1. Sc2MnCuAl4 (Amm2): GGA-PBEsol cell volume V 260.0 Å³, number of formula units Z 2
2. Cl6 Np1 Tl1 (P-31c): r2SCAN+rVV10 unit cell volume 493.9 Å³, number of formula units Z 2
3. O4 Si1 W1 (I4_1md): LDA unit-cell volume (24 atoms) 221.4 Å³, volume per atom 9.225 Å³
4. Ag2 In3 (P-3m1): PET-OMat-S (machine-learned potential) cell volume V 119.9 Å³, number of atoms in the cell 5
5. Al8 Mo3 (C2/m): GGA-PBEsol unit cell volume 326.5 Å³, number of formula units Z 2
6. Ba1 O6 Ta2 (P4/mmm): GGA-PBEsol cell volume V 126.6 Å³, number of atoms in the cell 9
7. 2H-MoTe2: r2SCAN+rVV10 cell volume 154.7 Å³, number of formula units Z 2
8. B1 Ga1 Sb2 (P3m1): r²SCAN unit cell volume (8 atoms) 185.5 Å³, volume per atom 23.18 Å³
9. Al2 Si1 Te1 (I-42d): HSE cell volume V 421.6 Å³, number of atoms in the cell 16
10. CdZnSSe (R3m): PET-OMat-S (machine-learned potential) volume of the unit cell (hexagonal axes) 298.2 Å³, number of formula units Z 3
11. C1 Ge2 Pb1 Si2 (P3m1): PET-OMat-S (machine-learned potential) unit cell volume (Z = 2) 252.1 Å³, volume per atom 21.01 Å³
12. Lu1 N4 Sc3 (P-43m): r2SCAN+rVV10 volume of the conventional unit cell (Z = 1) 120.0 Å³
13. Rh4 Si5 (P2_1/m): revTPSS volume of the unit cell (Z = 2) 251.1 Å³
14. Bi1 Eu3 Li3 Pb2 (P-6m2): r²SCAN unit cell volume 247.1 Å³, number of atoms in the cell 9
15. Cr2Se3 (P-31c): r²SCAN volume of the conventional unit cell (20 atoms) 409.4 Å³
16. In1 O1 (Pnnm): r²SCAN cell volume 140.2 Å³, number of atoms in the cell 8